Computed values

Within PBEsol, CoFe7 (Fm-3m) (remark: doubtful; another spin order may be lower) is found to have a magnetic moment of 3.10 μB per formula unit. Rb2Ni2NpS4 (C2/m) was studied in r2SCAN, where its net magnetic moment equals 1.00 μB per formula unit. Within r²SCAN+rVV10, HgAu<sub>2</sub>Se<sub>2</sub> (C2/c, #15) is found to have a net moment per formula unit of 0.00 μB. Mg2RuPtCu4 (I4/mmm) was studied in HSE06 (remark: another spin order may be lower), where its magnetic moment per formula unit equals 1.44 μB. Zr<sub>3</sub>Cr<sub>2</sub>C<sub>2</sub>N<sub>3</sub> (I4mm, #107) was studied in MS1 (remark: another spin order may be lower), where its total magnetic moment equals 5.58 μB/formula unit. SrCaNi (P21/m) was studied in r²SCAN+rVV10, where its magnetic moment per formula unit equals 0.00 μB. RbOsF<sub>6</sub> (R-3, #148) was studied in r²SCAN+SOC (remark: other calculations of this phase find no net moment), where its total magnetization per formula unit equals 2.92 μB. Zr<sub>7</sub>RhInAl (P4mm, #99) was studied in r2SCAN, where its total magnetic moment per formula unit equals 0.00 μB. LaCo<sub>2</sub>SbAs (Fmm2, #42) was studied in HSE06 (remark: another spin order may be lower), where its net moment equals 3.78 μB/formula unit. Within r²SCANh, LaAsS (Pnma, #62) is found to have a magnetic moment per formula unit of 0.00 μB. Within HSE06, GdNbO4 (P2/c) (remark: other calculations of this phase find no net moment) is found to have a total magnetization per formula unit of 7.00 μB. As<sub>2</sub>Te (P-3m1, #164) was studied in r²SCAN+rVV10, where its total magnetic moment per formula unit equals 0.00 μB.